{"formula": "Y6Rh2Zn", "sg": "#71", "xc": "DFT-r2SCAN", "unit cell volume (Z = 4) [Å³]": 915.5}